{"formula": "Rb₂VO₃F", "sg": "Cm", "xc": "r2SCAN", "cell volume [Å³]": 235.3, "number of atoms in the cell": 14, "volume per atom [Å³]": 16.81}
{"formula": "HfGeSi₂O₈", "sg": "Cmm2", "xc": "RPBE", "cell volume (24 atoms) [Å³]": 238.0}
{"formula": "PdS", "sg": "P63/mmc", "xc": "r2SCAN", "cell volume [Å³]": 64.90, "number of atoms in the cell": 4}
{"formula": "Zr₂N₂O", "sg": "C2/m", "xc": "PBEsol", "cell volume [Å³]": 288.8, "number of atoms in the cell": 20}
{"formula": "rock-salt SrTe", "sg": "Fm-3m", "xc": "PBEsol", "cell volume (8 atoms) [Å³]": 287.5, "volume per atom [Å³]": 35.93}
{"formula": "Ba₂PI", "sg": "R3̄m", "xc": "r2SCAN+rVV10", "cell volume (hexagonal axes) [Å³]": 478.8, "number of formula units Z": 3, "volume per atom [Å³]": 39.90}
{"formula": "Ag3Hg", "sg": "Pm-3m", "xc": "vdW-DF3-opt2", "cell volume (4 atoms) [Å³]": 72.85, "volume per atom [Å³]": 18.21}
{"formula": "Sr₂Hg₄CdTl", "sg": "R3̄m", "xc": "PET-OMAD-S (machine-learned potential)", "cell volume (hexagonal axes) [Å³]": 616.2, "number of atoms in the cell": 24, "volume per atom [Å³]": 25.68}
{"formula": "sphalerite zinc telluride", "xc": "bond-order (force field)", "cell volume (Z = 4) [Å³]": 219.1, "volume per atom [Å³]": 27.39}
{"formula": "K2Te", "sg": "Fm-3m", "xc": "r2SCAN", "cell volume [Å³]": 548.2, "number of atoms in the cell": 12}
{"formula": "lanthanum aluminium oxide (LaAlO₃)", "sg": "R3̄", "xc": "PBE", "cell volume (hexagonal axes, Z = 6) [Å³]": 386.0}
{"formula": "W₂GaC", "sg": "P6₃/mmc", "xc": "PET-OMat-S (machine-learned potential)", "cell volume (8 atoms) [Å³]": 108.8}
{"formula": "ordered PbS₀.₂₅Te₀.₇₅", "sg": "C2/m", "xc": "r2SCAN", "cell volume (16 atoms) [Å³]": 521.9, "volume per atom [Å³]": 32.62}
{"formula": "ZrTiV2Si4", "sg": "Pmmm", "xc": "PET-MAD-S 1.6 (machine-learned potential)", "cell volume (8 atoms) [Å³]": 115.5}
{"formula": "LiGdCuI₅", "sg": "P1̄", "xc": "r2SCAN", "cell volume (16 atoms) [Å³]": 596.8, "volume per atom [Å³]": 37.30}
{"formula": "C8H12S4", "sg": "P-1", "xc": "BEEF-vdW", "cell volume [Å³]": 302.3, "number of formula units Z": 1}
{"formula": "Ge₅Si₃", "sg": "Cm", "xc": "LDA", "cell volume [Å³]": 334.1, "number of formula units Z": 2}
{"formula": "W2MoSi6", "sg": "C2/m", "xc": "PBEsol", "cell volume (Z = 2) [Å³]": 239.9}
{"formula": "Ba₂Ni₃Ga₅", "sg": "Ibam", "xc": "r2SCAN", "cell volume [Å³]": 811.2, "number of atoms in the cell": 40}
{"formula": "Sr₂CuO₂Br", "sg": "R3̄m", "xc": "r2SCAN", "cell volume (hexagonal axes, 18 atoms) [Å³]": 400.3}
{"formula": "FeCoPd", "sg": "Imm2", "xc": "PBEsol", "cell volume [Å³]": 73.78, "number of formula units Z": 2}
{"formula": "BaPtGe₃", "sg": "Fmm2", "xc": "PBEsol", "cell volume (Z = 4) [Å³]": 422.1, "volume per atom [Å³]": 21.10}
{"formula": "BaCa4Cd", "sg": "P4/mmm", "xc": "r2SCAN", "cell volume [Å³]": 246.9, "number of atoms in the cell": 6}
{"formula": "GeSH₂", "sg": "Cm", "xc": "optB88-vdW", "cell volume [Å³]": 157.5, "number of atoms in the cell": 8}